Calculated properties

compound & symmetry & system & method & remark & result \\
\hline
C$_{22}$H$_8$NiO$_6$S$_{12}$ & P2$_1$/c & - & HSE06+D3(BJ) & doubtful: the result may have an error that comes from the set-up or the analysis & mean electron mass 1.94 m_e \\
LiPtZn3 & P213 & (110) surface & r²SCAN & - & work function 3.96 eV \\
MgPSeS$_2$ & C2/m & nitrogen at the sulfur position (N$_{S}$), in the growth that favours it most & r²SCAN+rVV10 with HSE06 band edges & further charges may be stable & formation energy with Fermi level in mid gap 1.59 eV \\
Cd7S4Se2Te & R3m & neutral S-on-Se antisite (site 2 of 2), 42-atom cell, from the pure elements & SevenNet-0 (machine-learned potential) & - & defect formation energy -0.02 eV \\
Fm-3m NaH(100) on P21/c ZrO2(110), fit 2 & - & - & r²SCAN+rVV10 with HSE06 band edges & - & valence offset (film less substrate) 0.935 eV; conduction offset (film less substrate) 0.629 eV \\
C$_{16}$H$_{30}$Al$_2$N$_2$O$_2$ & P$\bar{1}$ & - & HSE & - & calculated least direct gap 3.66 eV; calculated band gap with spin-orbit coupling 3.61 eV \\
Sc2Mg3In & Fmmm & - & r²SCAN & - & magnetisation 0.072 T; spin polarisation at Fermi level 5 % \\
BaSrCa2Pt & P4/mmm & - & r²SCAN & - & states at the Fermi level 0.66 per eV per atom \\
C$_{11}$H$_8$N$_2$S & P2$_1$ & - & HSE & - & calculated least direct gap 3.70 eV; calculated band gap with spin-orbit coupling 3.70 eV \\
SrMg11Zn & C2/m & - & r²SCAN & metallic, and in good metals electrons carry most of the heat & bulk over shear modulus 1.47; longitudinal sound speed 5.63 km/s; transverse sound speed 3.36 km/s; mean sound speed 3.72 km/s; Debye temperature 385 K; minimum lattice thermal conductivity 0.83 W/(m K) \\
Bi$_2$OSe$_2$ & Cmc2$_1$ & - & r²SCAN+rVV10 & - & mean on site force constant (Bi) 111 N/m; mean on site force constant (O) 107 N/m; mean on site force constant (Se) 79 N/m \\
ordered Ge$_{0.25}$Si$_{0.75}$ & P$\bar{4}$m2 & - & r²SCAN & - & bulk modulus 91 GPa \\
ZrSnTe$_3$ & Pnma & - & r²SCAN+rVV10 & - & band centre from the valence band top (filled shells, Te 5s) -11.09 eV; electrons per atom (filled shells, Te 5p) 4.4; band centre from the valence band top (filled shells, Te 5p) -2.55 eV \\
MgTi5Rh6 & Immm & - & r²SCAN & - & energy of formation -0.79 eV/atom \\
LaVGe$_3$ & P6$_3$/mmc & - & PBEsol+DMFT at 600 K with a fixed double counting & - & magnetic ions' share of the states at the poorer edge of the gap by DMFT, taken as 0 if there is no gap or a wide band sets it 0.00 % \\
monoclinic Sr2MnWO6 & P2_1/c & - & r²SCAN+U & - & mean on site force constant (Sr) 105 N/m; mean on site force constant (Mn) 142 N/m; mean on site force constant (W) 609 N/m; mean on site force constant (O) 191 N/m \\
Zr$_7$B$_8$N$_3$ & R$\bar{3}$m & - & r²SCAN & - & energy of formation -1.35 eV/atom \\
SrAt$_3$ & P2$_1$/m & - & r²SCAN+rVV10 & - & interband ε2 (0.5 eV) 0.00; interband ε2 (0.75 eV) 0.00; interband ε2 (1 eV) 0.00; interband ε2 (1.25 eV) 0.06; interband ε2 (1.5 eV) 0.27; interband ε2 (2 eV) 0.29 \\
Nb$_4$NiP & P4/mcc & - & r²SCAN & - & bulk modulus 206 GPa \\
ordered Ti$_{0.5}$Zr$_{0.5}$S$_{1.75}$Se$_{0.25}$ & P3m1 & - & PET-OMat-S+D3(BJ) (machine-learned potential) & - & shear modulus (Hill average) 29.02 GPa; Young's modulus (Hill average) 70.86 GPa; elastic constant C11 125.9 GPa; elastic constant C12 28.88 GPa; elastic constant C13 12.21 GPa; elastic constant C33 56.31 GPa \\
SnCdTeSe & P4/mmm & at 3 GPa & r²SCAN & - & density of states within about 0.2 eV of the Fermi level 0.154 states/eV per atom; mean Fermi velocity 8.122 10⁵ m/s \\
SrB2O4 & P21/c & electrons & HSE06 + spin-orbit coupling & - & highest power factor over relaxation time (with a coefficient of at least 100 microvolt per K, 300 K) 8.2 ×10¹⁰ W/(m K² s) \\
W$_2$IrPt & I4/mmm & - & PET-OMat-S (machine-learned potential) & - & elastic Debye temperature 374.7 K \\
BaAl$_{11}$ & I4$_1$/amd & - & r²SCAN & - & electrons per atom (filled shells, Ba 5p) 5.9; band centre from the Fermi level (filled shells, Ba 5p) -13.64 eV; electrons per atom (filled shells, Al 3p) 2.1; band centre from the Fermi level (filled shells, Al 3p) -4.03 eV \\
Zr$_3$Ti$_2$Ge$_3$ & P6$_3$/mcm & - & r²SCAN+rVV10, for the best-conducting or the mean polarisation & above a zero of ε1 at 1.01 eV that is too damped to count & energy of the lowest plasmon for the best-conducting or the mean polarisation 17.82 eV \\
MgFeSn$_2$ & Cmcm & - & r²SCAN & - & elastic constant (C44) 28.3 GPa; elastic constant (C55) 61.9 GPa; elastic constant (C66) 32.5 GPa \\
CrPSe$_2$S$_2$ & C2/m & - & r²SCAN+rVV10 & - & Neel temperature 36 K; mean field temperature 118 K; Curie Weiss temperature 118 K; magnon bandwidth 41 meV \\
Sr$_2$NiGa$_2$ & C2/m & - & r²SCAN & - & field gradient Vzz (Ni) 0.83 ×10²¹ V/m²; field gradient's asymmetry (Ni) 0.81; quadrupole coupling size (Ni) 3.27 MHz; highest NQR line (Ni) 1.80 MHz \\
La$_2$OSe$_2$ & P2$_1$/c & at 600 K & r²SCAN & - & median free path (heat carriers) 15 nm; median speed (heat carriers) 2.1 km/s; median lifetime (heat carriers) 6.4 ps \\
Fm-3m SrS(100) on P-3m1 Ba3MgNb2O9(01-11) & - & - & r²SCAN+rVV10 with HSE06 band edges & - & valence offset (film less substrate) 2.39 eV; conduction offset (film less substrate) 1.55 eV \\
Y2Rh4Cu2B & I4/mmm & - & r²SCAN & - & plasma frequency 3.93 eV; rms Fermi velocity 6.44 ×10⁵ m/s; resistivity times mean free path 20.7 ×10⁻¹⁶ Ω m²; lowest plasma frequency 3.01 eV; highest plasma frequency 4.32 eV; resistivity times mean free path along best axis 17.4 ×10⁻¹⁶ Ω m² \\
P63/mmc Pm(0001) on R-3m Sr3V2O8(0001) & - & - & r²SCAN+rVV10 & this method failed a lab check: work of separation & work of separation 1.06 J/m² \\